Simulation summary

Calculations on a vanadium-on-zinc antisite defect in brannerite-type V2ZnO6 [C2/m] (in the growth that favours it most) with r2SCAN with HSE06 band edges yield an energy of formation for net charge +3 with the electron chemical potential at the VBM of -5.68 eV, an energy of formation for net charge +2 with the electron chemical potential at the VBM of -3.98 eV, an energy of formation for net charge +1 with the electron chemical potential at the VBM of -2.01 eV and an energy of formation for net charge 0 with the electron chemical potential at the VBM of 0.82 eV.

With r2SCAN+rVV10 with HSE06 band edges, we obtain for a vacancy on the hydrogen sublattice (VH) in C6H5K2NaO7 [P-1] (site 2i at 0.28 0.7 0.89, in equilibrium with the phases into which the crystal would decompose) (remark: further charges may be stable) an energy of formation for net charge +1 with the electron chemical potential at the VBM of -1.08 eV, an energy of formation for net charge 0 with the electron chemical potential at the VBM of 1.57 eV and an energy of formation for net charge -1 with the electron chemical potential at the VBM of 4.99 eV.

With r2SCAN+rVV10 with HSE06 band edges, we obtain for a fluorine substitutional on sulfur (FS) in TlGeS2 [Pnma] (site 4c at 0.01 0.25 0.92, in the growth that favours it most) an energy of formation for net charge +1 with the electron chemical potential at the VBM of -0.48 eV and an energy of formation for net charge -1 with the electron chemical potential at the VBM of 1.96 eV.

With r2SCAN+rVV10 with HSE06 band edges, we obtain for a vacancy on the fluorine sublattice (VF) in BaSb2F12 [P-1] (site 2i at 0.46 0.78 0.09, in the growth that favours it most) (remark: further charges may be stable) an energy of formation for net charge +1 with the electron chemical potential at the VBM of -2.84 eV, an energy of formation for net charge 0 with the electron chemical potential at the VBM of 2.07 eV and an energy of formation for net charge -1 with the electron chemical potential at the VBM of 7.57 eV.

With r2SCAN with HSE06 band edges, we obtain for a magnesium substitutional on sodium (MgNa) in RuYNaH6 [F-43m] (in the growth that favours it most) an energy of formation for net charge +1 with the electron chemical potential at the VBM of -2.63 eV and an energy of formation for net charge 0 with the electron chemical potential at the VBM of 1.25 eV.

Calculations on an aluminum substitutional on zinc (AlZn) in ordered Mg0.5Zn0.5O [R-3m] (in the growth that favours it most) with r2SCAN with HSE06 band edges yield an energy of formation for net charge +1 with the electron chemical potential at the VBM of -2.65 eV and an energy of formation for net charge 0 with the electron chemical potential at the VBM of 1.80 eV.

Calculations on a nitrogen substitutional on selenium (NSe) in Pd3Nb2Se8 [Pbam] (site 4g at 0.03 0.84 0, in the growth that favours it most) with r2SCAN with HSE06 band edges yield an energy of formation for net charge +1 with the electron chemical potential at the VBM of 2.45 eV and an energy of formation for net charge -1 with the electron chemical potential at the VBM of 3.16 eV.

Calculations on the oxygen self-interstitial (O_i) in Al14Ca11O32 [C2] (in the growth that favours it most) with r2SCAN with HSE06 band edges yield an energy of formation for net charge +2 with the electron chemical potential at the VBM of 1.71 eV, an energy of formation for net charge 0 with the electron chemical potential at the VBM of 1.47 eV, an energy of formation for net charge -1 with the electron chemical potential at the VBM of 4.06 eV and an energy of formation for net charge -2 with the electron chemical potential at the VBM of 7.31 eV.

Calculations on a fluorine substitutional on sulfur (FS) in beta-LaS2 (site 4c at 0.1 0.25 0.66, in the growth that favours it most) with r2SCAN with HSE06 band edges yield an energy of formation for net charge +1 with the electron chemical potential at the VBM of 0.57 eV, an energy of formation for net charge 0 with the electron chemical potential at the VBM of 1.61 eV and an energy of formation for net charge -1 with the electron chemical potential at the VBM of 2.37 eV.

With r2SCAN with HSE06 band edges, we obtain for a vacancy on the arsenic sublattice (VAs) in tetragonal As2O5 (site 4a at 0.1 0.1 0, in equilibrium with the phases into which the crystal would decompose) an energy of formation for net charge +3 with the electron chemical potential at the VBM of 4.48 eV, an energy of formation for net charge +2 with the electron chemical potential at the VBM of 5.48 eV, an energy of formation for net charge +1 with the electron chemical potential at the VBM of 6.56 eV, an energy of formation for net charge 0 with the electron chemical potential at the VBM of 8.33 eV, an energy of formation for net charge -1 with the electron chemical potential at the VBM of 10.68 eV and an energy of formation for net charge -2 with the electron chemical potential at the VBM of 13.88 eV.

With r2SCAN with HSE06 band edges, we obtain for Bi vacancy in BiB3O6 [Pca21] (in the growth that favours it most) (remark: further charges may be stable) an energy of formation for net charge +3 with the electron chemical potential at the VBM of 3.24 eV, an energy of formation for net charge +2 with the electron chemical potential at the VBM of 3.12 eV, an energy of formation for net charge +1 with the electron chemical potential at the VBM of 3.75 eV, an energy of formation for net charge 0 with the electron chemical potential at the VBM of 5.29 eV, an energy of formation for net charge -1 with the electron chemical potential at the VBM of 6.34 eV and an energy of formation for net charge -2 with the electron chemical potential at the VBM of 7.53 eV.

With r2SCAN with HSE06 band edges, we obtain for a vacancy on the sulfur sublattice (VS) in ZnCaOS [P63mc] (in the growth that favours it most) an energy of formation for net charge +2 with the electron chemical potential at the VBM of -1.64 eV, an energy of formation for net charge +1 with the electron chemical potential at the VBM of 0.29 eV, an energy of formation for net charge 0 with the electron chemical potential at the VBM of 1.64 eV, an energy of formation for net charge -1 with the electron chemical potential at the VBM of 5.10 eV and an energy of formation for net charge -2 with the electron chemical potential at the VBM of 9.01 eV.

Calculations on Se on S's site in WSeS [P-6m2] (in the growth that favours it most) with r2SCAN+rVV10 with HSE06 band edges yield an energy of formation for net charge 0 with the electron chemical potential at the VBM of -0.05 eV and an energy of formation for net charge -1 with the electron chemical potential at the VBM of 1.77 eV.

With r2SCAN with HSE06 band edges, we obtain for a beryllium substitutional on aluminum (BeAl) in wurtzite AlAs [P63mc] (in the growth that favours it most) an energy of formation for net charge 0 with the electron chemical potential at the VBM of 0.98 eV and an energy of formation for net charge -1 with the electron chemical potential at the VBM of 1.07 eV.

With r2SCAN+rVV10 with HSE06 band edges, we obtain for a tellurium-on-sulfur antisite defect (TeS) in Bi2TeS2 [R3m] (site 3a at 0 0 0.83, in the growth that favours it most) an energy of formation for net charge +2 with the electron chemical potential at the VBM of -0.38 eV, an energy of formation for net charge +1 with the electron chemical potential at the VBM of 0.13 eV and an energy of formation for net charge 0 with the electron chemical potential at the VBM of 0.08 eV.

Calculations on a vacancy on the oxygen sublattice (VO) in PtSr8Si2O14 [C2] (site 4c at 0.04 0.5 0.76, in the growth that favours it most) with r2SCAN with HSE06 band edges (remark: further charges may be stable) yield an energy of formation for net charge +1 with the electron chemical potential at the VBM of 0.40 eV and an energy of formation for net charge 0 with the electron chemical potential at the VBM of 1.49 eV.

With r2SCAN with HSE06 band edges, we obtain for a niobium substitutional on tungsten (NbW) in WSr3N4 [Pmn21] (in the growth that favours it most) an energy of formation for net charge +1 with the electron chemical potential at the VBM of 2.17 eV and an energy of formation for net charge -1 with the electron chemical potential at the VBM of 2.48 eV.

Calculations on a selenium substitutional on tellurium (SeTe) in CoGeTe [Pbca] (in the growth that favours it most) with r2SCAN with HSE06 band edges yield an energy of formation for net charge 0 with the electron chemical potential at the VBM of 0.24 eV.

With r2SCAN with HSE06 band edges, we obtain for an aluminum-on-calcium antisite defect (AlCa) in Al2Ca4Si2O11 [C2] (site 4c at 0.24 0.51 0.22, in the growth that favours it most) an energy of formation for net charge +1 with the electron chemical potential at the VBM of -1.38 eV, an energy of formation for net charge 0 with the electron chemical potential at the VBM of 3.77 eV and an energy of formation for net charge -1 with the electron chemical potential at the VBM of 9.21 eV.

With r2SCAN with HSE06 band edges, we obtain for the scandium self-interstitial (Sc_i) in Sc2MgS4 thiospinel (in the growth that favours it most) (remark: further charges may be stable) an energy of formation for net charge +3 with the electron chemical potential at the VBM of -4.21 eV, an energy of formation for net charge +2 with the electron chemical potential at the VBM of -2.46 eV, an energy of formation for net charge +1 with the electron chemical potential at the VBM of -0.28 eV, an energy of formation for net charge 0 with the electron chemical potential at the VBM of 2.13 eV and an energy of formation for net charge -1 with the electron chemical potential at the VBM of 4.98 eV.

With r2SCAN with HSE06 band edges, we obtain for an yttrium substitutional on barium (YBa) in BaPF7 [P-1] (in the growth that favours it most) an energy of formation for net charge +1 with the electron chemical potential at the VBM of -3.30 eV, an energy of formation for net charge 0 with the electron chemical potential at the VBM of 2.82 eV and an energy of formation for net charge -1 with the electron chemical potential at the VBM of 7.75 eV.

Calculations on a vacancy on the nitrogen sublattice (VN) in GaCa6N5 [P63/mcm] (site 4d at 1/3 2/3 0, in the growth that favours it most) with r2SCAN with HSE06 band edges (remark: further charges may be stable) yield an energy of formation for net charge +2 with the electron chemical potential at the VBM of -1.86 eV, an energy of formation for net charge +1 with the electron chemical potential at the VBM of -0.63 eV and an energy of formation for net charge 0 with the electron chemical potential at the VBM of 0.97 eV.

With r2SCAN with HSE06 band edges, we obtain for a gallium-on-silicon antisite defect (GaSi) in Ga4SiO8 [C2/m] (in the growth that favours it most) (remark: further charges may be stable) an energy of formation for net charge -1 with the electron chemical potential at the VBM of 2.00 eV.